TiWO<sub>5</sub> (C2/c, monoclinic); GGA-PBEsol (remark: without LO-TO splitting); highest phonon wavenumber at q = 0 (without LO–TO splitting) 1002 cm^-1
CsKCeBr<sub>6</sub> (P-31c, trigonal); r2SCAN+rVV10; ΔH<sub>f</sub> -1.88 eV/atom
BaAgCuCl<sub>5</sub> (C2/c, monoclinic); r2SCAN+U+rVV10; ΔH<sub>f</sub> -1.48 eV/atom
Ba<sub>3</sub>Zn<sub>5</sub>In<sub>2</sub>O<sub>11</sub> (F-43m, cubic), point defect V<sub>O</sub><sup>0</sup>, Wyckoff position 4b (0.5, 0.5, 0.5), in the O-rich limit; r2SCAN meta-GGA; E<sub>f</sub> (unrelaxed) 4.28 eV; total magnetic moment change ΔM 0.0 μB
Ag<sub>2</sub>TiF<sub>7</sub> (C2/c, monoclinic); r2SCAN meta-GGA; energy separation to the next valence band of the same spin 0.19 eV
ZnInSn (P4/nmm, tetragonal); HSE06 hybrid DFT (remark: doubtful: it relaxed to a cell whose proportions differ from the given one's by over 8%); atomic volume 24.3 Å3/atom
Pt4Mg3In5 (P-43m); GGA-PBEsol; atomic volume 21.0 Å3/atom
W3O8 (Cmmm); r2SCAN+U; unscreened free-carrier plasma energy ħω_p 3.08 eV; smallest principal Drude plasma energy ħω_p 1.11 eV; lowest plasmon frequency 1.94 eV; onset of interband transitions 3.20 eV; extent of the optically clear region above the plasmon energy 1.25 eV; solar-weighted absorptance of an optically thick sample 69 %